Calculations on Ga2ZrF6 (space group P-3m1) with HSE06+D3 yield a highest vibration at Γ, without the longitudinal shift, in HSE06 of 612 cm⁻¹, a share of the strongest infrared line in the strength of all, in HSE06 of 53 %, a strength of the strongest infrared line in HSE06 of 2605 km/mol per formula unit, a strength per volume of all the infrared lines in HSE06 of 28.12 km/mol per Å³ and a frequency of the strongest infrared line in HSE06 of 428 cm⁻¹.